SrLaCuGe3 in Fmmm by r2SCAN (remark: metallic, and in good metals electrons carry most of the heat) => B/G ratio 1.41, v$_{l}$ 4.73 km s⁻¹, v$_{t}$ 2.85 km s⁻¹, average speed of sound 3.15 km s⁻¹, Debye temperature θ$_{D}$ 329 K, minimum lattice contribution to the thermal conductivity 0.72 W/m-K